{"compound": "Sr2MgSbAs", "space_group": "Cmc21", "method": "r2SCAN + spin-orbit coupling", "intrinsic σ/τ along the a axis at 600 K [×10¹⁸ per Ω m s]": 0.00013, "intrinsic σ/τ along the a axis at 900 K [×10¹⁸ per Ω m s]": 0.010, "undoped conductivity σ along lattice vector b divided by scattering time τ at 600 K [×10¹⁸ per Ω m s]": 1.9e-05, "undoped conductivity σ along lattice vector b divided by scattering time τ at 900 K [×10¹⁸ per Ω m s]": 0.0014, "c-axis electrical conductivity per relaxation time σ/τ of the undoped material at 600 K [×10¹⁸ per Ω m s]": 3e-05, "c-axis electrical conductivity per relaxation time σ/τ of the undoped material at 900 K [×10¹⁸ per Ω m s]": 0.0026}
{"compound": "BaSeF", "space_group": "C2/m", "method": "r2SCAN+rVV10", "high-frequency edge of the phonon DOS [1/cm]": 327, "highest LO phonon frequency at Γ [1/cm]": 326, "phonon band center [1/cm]": 148, "Debye temperature from the mean phonon frequency [K]": 283, "maximum phonon gap [1/cm]": 38, "zero-point energy [meV atom⁻¹]": 27.5}
{"compound": "α-strontium metasilicate", "system": "Sr vacancy defect, Wyckoff site 4c, atomic coordinates 0.25, 0.25, 0", "method": "r2SCAN with HSE06 band edges", "remark": "further charges may be stable", "charge-state transition level (-/2-) referenced to the VBM [eV]": 2.43, "charge-state transition level (-/2-) under the CBM [eV]": 3.99}
{"compound": "AuAlSe2", "space_group": "Ibam", "system": "Al vacancy, in the growth that favours it most", "method": "r2SCAN+rVV10 with HSE06 band edges", "defect formation energy at mid-gap [eV]": 0.94}
{"compound": "BaGaIO6", "space_group": "P312", "method": "r2SCAN meta-GGA", "electron density-of-states effective mass [m0]": 0.60, "CB effective density of states at 300 K [per cm³]": 1.2e+19, "energy distance from the lowest conduction band to the next [eV]": 3.42, "effective mass (holes) [m0]": 4.6, "hole density-of-states effective mass [m0]": 13, "valence band effective density of states N_v at 300 K [per cm³]": 1.2e+21}
{"compound": "MoCo5Ga4", "space_group": "P4/mmm", "method": "r2SCAN meta-GGA", "saturation magnetic polarisation J_s [T]": 0.005, "P(E_F) [%]": 3}
{"compound": "NaLiNpF6", "space_group": "P-31c", "method": "r2SCAN meta-GGA", "shortest Li–F distance [angstrom]": 2.04, "shortest Np–F distance [angstrom]": 2.17, "shortest Na–F distance [angstrom]": 2.31}
{"compound": "trimagnesium diphosphide", "space_group": "R-3c", "expt.": "Mg3P2 (Ia-3): formation enthalpy -464.6 kJ/mol (298 K, relative to white phosphorus)", "method": "r2SCAN meta-GGA", "ΔE_f [eV per atom]": -0.8}